Computed values

trigonal ZrSe$_{2}$ [#164], temperature: 600, bands: hse06, carriers: electrons, doping: 19; strained cells' levels (r2SCAN, without spin-orbit coupling); deformation potential constant E$_{1}$ for electrons 3.2 eV